Computed values

## (010) Ge2 La3 Si1 surface (Pnma, orthorhombic)
r2SCAN results
remark: on (010), next to La and Si
r2SCAN activation energy for dissociation of adsorbed N2: 0.41 eV
final-state energy for N2 dissociation onto adjacent sites (r2SCAN): -2.63 eV